{"compound": "Nd₂SiO₄Se", "space_group": "Pbcm, No. 57", "method": "r2SCAN", "elastic modulus c11 [GPa]": 210, "elastic modulus c12 [GPa]": 77.6, "elastic modulus c13 [GPa]": 55.1, "elastic modulus c22 [GPa]": 196, "elastic modulus c23 [GPa]": 65.2, "elastic modulus c33 [GPa]": 200}
{"compound": "TiCoAs", "space_group": "Pnma, No. 62", "method": "r2SCAN", "elastic modulus c44 [GPa]": 100, "elastic modulus c55 [GPa]": 114, "elastic modulus c66 [GPa]": 120}
{"compound": "BaCu₂F₆", "space_group": "P2₁/m, No. 11", "method": "r2SCAN", "elastic modulus c44 [GPa]": 28.1, "elastic modulus c55 [GPa]": 23.2, "elastic modulus c66 [GPa]": 23.7, "elastic modulus c15 [GPa]": 3.1, "elastic modulus c25 [GPa]": 7.3, "elastic modulus c35 [GPa]": 1.6}
{"compound": "La₃N₂S", "space_group": "P3̄m1, No. 164", "method": "r2SCAN", "elastic modulus c11 [GPa]": 180, "elastic modulus c12 [GPa]": 74.6, "elastic modulus c13 [GPa]": 74.7, "elastic modulus c33 [GPa]": 185, "elastic modulus c44 [GPa]": 66.4, "elastic modulus c14 [GPa]": 9.4}
{"compound": "Y₆InSe₅", "space_group": "C2/m, No. 12", "method": "r²SCAN+rVV10", "elastic modulus c44 [GPa]": 64.9, "elastic modulus c55 [GPa]": 65.4, "elastic modulus c66 [GPa]": 46.2, "elastic modulus c15 [GPa]": -26.3, "elastic modulus c25 [GPa]": 25.3, "elastic modulus c35 [GPa]": 0.1}
{"compound": "U₂RhC₂", "space_group": "I4/mmm, No. 139", "method": "r2SCAN", "elastic modulus c11 [GPa]": 233, "elastic modulus c12 [GPa]": 151, "elastic modulus c13 [GPa]": 91.1, "elastic modulus c33 [GPa]": 360, "elastic modulus c44 [GPa]": 34.4, "elastic modulus c66 [GPa]": 78.9}
{"compound": "Sr₂Pd₃ZnGa₄", "space_group": "P4̄m2, No. 115", "method": "r2SCAN", "elastic modulus c11 [GPa]": 117, "elastic modulus c12 [GPa]": 49.0, "elastic modulus c13 [GPa]": 72.8, "elastic modulus c33 [GPa]": 102, "elastic modulus c44 [GPa]": 27.0, "elastic modulus c66 [GPa]": 11.7}
{"compound": "orthorhombic GdTiO₃", "method": "r²SCAN+U", "elastic modulus c11 [GPa]": 278, "elastic modulus c12 [GPa]": 152, "elastic modulus c13 [GPa]": 160, "elastic modulus c22 [GPa]": 278, "elastic modulus c23 [GPa]": 115, "elastic modulus c33 [GPa]": 283}